- ordered CsSr$_{0.5}$Ca$_{0.5}$Cl$_3$ (space group Fm$\bar{3}$m, #225): r²SCAN+rVV10 ε$_p$ of occupied Cs states -6.00 eV